Calculated properties

Q: What does optB86b-vdW give for CdPb₃S₃Se [No. 160]?
A: The volume of the unit cell (hexagonal axes) is 608.1 Å³, the number of formula units Z is 3 and the volume per atom is 25.34 Å³.